Calculated properties

When Mn2RhTe6 (P-31m) is calculated with r²SCAN+rVV10, the elastic stiffness constant C$_{11}$ is 83.8 GPa, the elastic stiffness constant C$_{12}$ is 31.2 GPa, the elastic stiffness constant C$_{13}$ is 28.2 GPa, the elastic stiffness constant C$_{33}$ is 41.7 GPa, the elastic stiffness constant C$_{44}$ is 15.7 GPa and the elastic stiffness constant C$_{15}$ is 9.1 GPa.

When ordered PdSnSe$_{0.5}$S$_{2.5}$ (Cm) is calculated with LDA (remark: doubtful: it includes the strain energy of another functional's geometry), the E$_{form}$ is -0.39 eV per atom.

We ran GW (G₀W₀@r²SCAN) on Ga$_{3}$Sc$_{4}$N$_{7}$ (R3m) (on the lattice of Sc4In3N7) and found that its calculated energy gap is 1.60 eV.

When AlCu$_{2}$BiSe$_{4}$ (I$\bar{4}$2m) is calculated with r²SCAN+rVV10, the ratio of bulk to shear moduli (K/G) is 12.8, the speed of sound (longitudinal) is 3.46 km s⁻¹, the sound velocity v$_{T}$ (shear mode) is 0.92 km s⁻¹, the mean sound velocity v$_{m}$ is 1.05 km s⁻¹, the Θ$_{D}$ is 108 K and the minimum lattice thermal conductivity κ$_{min}$ is 0.35 W/m-K.

When AgTa0.5Nb0.5O3/LaAl0.75Y0.25O3 on LaAl0.75Y0.25O3(001) is calculated with a dielectric-dependent hybrid + spin-orbit coupling, the valence band lineup (AgTa$_{0.5}$Nb$_{0.5}$O$_{3}$ measured from LaAl$_{0.75}$Y$_{0.25}$O$_{3}$) is 0.791 eV, the calculated band gap of AgTa$_{0.5}$Nb$_{0.5}$O$_{3}$ is 2.631 eV and the calculated band gap of LaAl$_{0.75}$Y$_{0.25}$O$_{3}$ is 6.394 eV.

When SnLi$_{2}$MgS$_{4}$ (I$\bar{4}$2m) is calculated with HSE06, the calculated energy gap is 3.38 eV.

When UIn$_{2}$RbBr$_{8}$ (P2/m) is calculated with r²SCAN+rVV10, the E$_{form}$ is -1.26 eV per atom.

When Fm$\bar{3}$m Ag (110)/P4$_{2}$/nmc HfO$_{2}$ (100), lattice match 2 is calculated with r²SCAN+rVV10 with HSE06 band edges (remark: this method failed a lab check: a barrier's change between two metals on one substrate), the Schottky barrier to the conduction band is 2.58 eV and the Schottky barrier to the valence band is 3.73 eV.

When Nb on AlGaN2(0001) is calculated with r²SCAN, the interfacial energy γ is -0.48 J/m2.

We ran r²SCAN on AlGaSrS$_{4}$ (P4/nbm) (on the lattice of SrGaAlSe4) (remark: without LO-TO splitting) and found that its top zone-centre optical mode is 467 cm-1.

When a vertical WS$_{2}$/HgI$_{2}$ heterostructure of monolayers is calculated with HSE06 with r²SCAN's spin-orbit shift, the calculated band gap of HgI$_{2}$ is 2.56 eV and the calculated band gap of WS$_{2}$ is 2.04 eV.

When neon (Fm$\bar{3}$m) is calculated with r²SCAN+rVV10, the 2p orbital population per Ne atom (occupied states) is 6.0 and the centre of gravity of the occupied Ne 2p states with respect to the top of the valence band is -0.48 eV.

When Co$_{3}$VTi$_{2}$ (P$\bar{3}$m1) is calculated with r²SCAN, the Ti local moment is -0.30 μ_B and the V local moment is 1.06 μ_B.

We ran r²SCAN on B1 Co4 Dy1 (P6/mmm, no. 191) (remark: 4f moments left out) and found that its fractional change in magnetic moment per fractional change in volume is 1.22 and its B is 168 GPa.

We ran MACE-MPA-0+D3(BJ) (machine-learned potential) on La$_{2}$AsN (R$\bar{3}$m) and found that its mean atomic volume is 22.7 Å³/atom.

When SrCa3Ga4 (P4/mmm) is calculated with r²SCAN, the E$_{form}$ is -0.45 eV per atom.

We ran r²SCAN on Pd$_{2}$MnMg (Pmma) and found that its degree of spin polarisation of a current flowing in the best direction is 19 %, its maximal altermagnetic spin-splitting energy is 1.06 eV, its avg. altermagnetic splitting ΔE$_{avg}$ is 0.137 eV and its altermagnetic (AM) stabilisation energy ΔE = min(E$_{non}$-AM) − min(E$_{AM}$) is 19.4 meV per magnetic atom.

When Ba$_{2}$SiP$_{2}$ (P2$_{1}$/c) is calculated with r²SCAN + spin-orbit coupling (remark: The undoped crystal's own electrons and holes change the coefficient by 10 μV/K or more up to 10¹⁸ per cm³ at 600 K and up to 10¹⁹ at 900 K, and the second set's often at heavier doping and lower temperature too. Those values, of which some even have their sign reversed, hang on the gap, and on giving electrons and holes the same relaxation time. r2SCAN usually makes a gap too narrow. HSE06 gives these bands a gap of 0.80 eV), the undoped Seebeck coefficient α at room temperature (scattering rate ∝ DOS) is -204 uV/K, the undoped Seebeck coefficient α at 600 K (scattering rate ∝ DOS) is -184 uV/K and the undoped Seebeck coefficient α at 900 K (scattering rate ∝ DOS) is -185 uV/K.

We ran r²SCAN+rVV10 on TaTlOBr$_{2}$Cl$_{2}$ (C2) and found that its DOS effective mass m*$_{DOS}$ (holes) is 1.4 mₑ, its valence band effective density of states N$_{v}$ at room temperature is 4.4e+19 per cm³ and its ΔE(VB1–VB2) is 0.24 eV.

When holes in the valence band of ordered Sr$_{0.25}$Ca$_{0.75}$Te (Cmmm) is calculated with HSE06 + spin-orbit coupling, the peak thermoelectric power factor per relaxation time at room temperature is 5.0 ×10¹⁰ W/(m K² s), the peak thermoelectric power factor per relaxation time at 600 K is 13 ×10¹⁰ W/(m K² s) and the peak thermoelectric power factor per relaxation time at 900 K is 24 ×10¹⁰ W/(m K² s).

When the point defect $\mathrm{Se_{Sb}}$ (site 1 of 2) in ordered InP$_{0.75}$Sb$_{0.25}$ (P1) (1 in 4) is calculated with HSE06, the calculated largest energy gap near the Fermi level is 0.387 eV and the calculated ε(lowest unoccupied) − ε(highest occupied) is 0.000 eV.

We ran r²SCAN on ordered Ba$_{0.25}$Sr$_{2.75}$AlO$_{4}$F (P422) and found that its 5p orbital population per Ba atom (occupied states) is 5.9, its centre of gravity of the occupied Ba 5p states with respect to the top of the valence band is -10.87 eV, its 3p orbital population per Al atom (occupied states) is 0.7, its centre of gravity of the occupied Al 3p states with respect to the top of the valence band is -2.56 eV, its 2p orbital population per O atom (occupied states) is 5.3 and its centre of gravity of the occupied O 2p states with respect to the top of the valence band is -1.59 eV.

We ran r²SCAN+rVV10 on Tb$_{5}$Te$_{6}$ (C2/m) (remark: 4f moments left out) and found that its net magnetization is 0.00 Bohr magnetons per atom.

We ran r²SCANh on Zn$_{3}$Si$_{2}$P$_{4}$Te (C2) and found that its high-frequency dielectric constant is 9.09, its frequency of the lowest-lying optic mode at the zone centre is 67 cm-1 and its highest phonon frequency at Γ with the non-analytical term correction is 504 cm-1.